Simulation summary

r2SCAN+rVV10 run on O8 Ti3 Zr1 (Cmmm) finished: unit cell volume (24 atoms) = 262.4 Å³, volume per atom = 10.93 Å³